First-principles data

r2SCAN gives the beryllium telluride BeTe (P4_2/mnm) a unit cell volume (8 atoms) of 190.6 Å³. r2SCAN predicts that CaMnZnH6 (P63/mmc) has a unit cell volume of 154.3 Å³ and a number of atoms in the cell of 18. HISS predicts that the niobium chromium carbide NbCr3C4 (Pm-3m) has a unit cell volume (8 atoms) of 77.86 Å³. mBEEF gives Nb (Pm-3n) a unit cell volume (8 atoms) of 143.7 Å³. B3LYP gives K4Si23 clathrate a unit cell volume (Z = 2) of 1122 Å³. r2SCAN predicts that the mercury cadmium zinc telluride HgCd3ZnTe5 (R3m) has a unit cell volume (hexagonal axes) of 1018 Å³ and a number of formula units Z of 3. MS-PBEl gives ZrZn2Ga (Fm-3m) a unit cell volume (16 atoms) of 266.2 Å³ and a volume per atom of 16.64 Å³. PET-OMat-S (machine-learned potential) gives the strontium iron cobalt carbide Sr6FeCoC8 (P-1) a unit cell volume of 293.1 Å³, a number of atoms in the cell of 16 and a volume per atom of 18.32 Å³. PBEsol predicts that the osmium antimonide OsSb2 (Pnnm) has a unit cell volume (6 atoms) of 127.7 Å³. PBEsol gives Cs2AuH5 (I4mm) a unit cell volume of 355.0 Å³ and a number of atoms in the cell of 16. r2SCAN gives the Sr-Pt-Zn compound SrPt2Zn9 (I4_1/amd) a unit cell volume (48 atoms) of 781.0 Å³ and a volume per atom of 16.27 Å³. r2SCAN gives KPtF6 (R-3) a unit cell volume (hexagonal axes) of 344.4 Å³, a number of formula units Z of 3 and a volume per atom of 14.35 Å³. AM05 predicts that VH4O2I2 (C2/m) has a unit cell volume of 327.3 Å³, a number of atoms in the cell of 18 and a volume per atom of 18.19 Å³. r²SCAN+rVV10 gives the Nb-Fe-Co compound Nb2Fe3Co (P6_3/mmc) a unit cell volume (12 atoms) of 161.3 Å³. rSCAN gives the indium gallium arsenide In2GaAs3 (P3m1) a unit cell volume of 159.6 Å³ and a number of atoms in the cell of 6. PBE+D3 gives the tantalum chloride TaCl5 (C2/m) a unit cell volume (72 atoms) of 1946 Å³. PBEsol gives the scandium gallium aluminum nitride Sc2GaAlN4 (P4mm) a unit cell volume of 80.96 Å³, a number of formula units Z of 1 and a volume per atom of 10.12 Å³. PBEsol predicts that Ga3AlInBi3Sb2 (P1) has a unit cell volume of 315.8 Å³ and a number of atoms in the cell of 10. r²SCAN+rVV10 gives the barium yttrium hafnium selenide BaY2Hf4Se12 (P-31m) a unit cell volume (19 atoms) of 547.4 Å³ and a volume per atom of 28.81 Å³. PBE predicts that antifluorite K2S has a unit cell volume of 415.3 Å³ and a number of formula units Z of 4. r2SCAN gives Sn4SSe2Te (Pmmm) a unit cell volume of 222.7 Å³ and a number of atoms in the cell of 8. MACE-MPA-0 (machine-learned potential) gives Hf3ZrSb4O2 (Amm2) a unit cell volume of 664.3 Å³, a number of formula units Z of 2 and a volume per atom of 33.22 Å³. r2SCAN gives Al2SiB2 (P3m1) a unit cell volume (5 atoms) of 58.55 Å³. r2SCAN gives the calcium zirconium selenide CaZr2Se4 (P2/m) a unit cell volume of 174.2 Å³ and a number of formula units Z of 1.